At the r2SCAN, for one domain at 0 K level, ZnTe (F-43m) shows an unsigned longitudinal piezoelectric modulus d in the c direction of 0.0 pC/N. At the r2SCAN meta-GGA level, Si0.51Al0.49O0.685N0.713 glass (remark: a learned potential made the glass) shows a static dielectric constant ε_0 of 8.073. At the r2SCAN meta-GGA level, cubic MgS2 (Pa-3) shows a Mg-projected mean phonon frequency of 239 cm-1 and a S-projected mean phonon frequency of 256 cm-1. At the r2SCAN meta-GGA level, monoclinic CsTmSeO3Cl2 (P21/c) shows a B/G ratio of 2.00, a longitudinal sound velocity v_L of 3.30 km s⁻¹, a shear sound velocity of 1.81 km s⁻¹, an average elastic wave velocity v_m of 2.01 km s⁻¹, a Debye temp. of 206 K and a κ_min of 0.45 W m⁻¹ K⁻¹.